First-principles data

| Crystal | Functional | Remark | out-of-plane electronic dielectric constant of the film |
|---|---|---|---|
| zircon-type HfSiO4(110) on top of hexagonal WC(10-11) | r2SCAN+rVV10 | this method missed its lab check | 3.67 |